Simulation summary

Nb4N5 (I4/m) / the RPA on the bulk modulus (on r2SCAN's orbitals) / bulk modulus K calculated within the RPA: 288 GPa